Simulation summary

Task: estimate the r2SCAN+rVV10 result for KBiAs [No. 12].
Answer: conventional cell volume 413.5 Å³ and number of formula units Z 4